Computed values

K2HgSnSe4 (#121); r²SCAN+rVV10; energy above hull 0.0 meV/atom; cohesive energy 2.99 eV/atom; density 5.28 g/cm³; formation energy with spin-orbit coupling -0.879 eV/atom [lab value: K2HgSnSe4 (tetragonal): density = 5.237 g/cm³ (calculated from X-ray cell)]
Y4Rh2Pd (#166); r2SCAN; bulk modulus 88 GPa
BaZn2GeSi (#107), substitutional La impurity at the Ba site, 1 in 5; WC; density of states within about 0.4 eV of the Fermi level 0.262 states/eV per atom
RhZn (Pm-3m); r2SCAN; density of states within about 0.2 eV of the Fermi level 0.579 states/eV per atom; mean Fermi velocity 6.074 10⁵ m/s; Drude plasma energy (mean over directions) 7.294 eV; resistivity times mean free path, ρλ (mean over directions) 7.341 10⁻¹⁶ Ω m²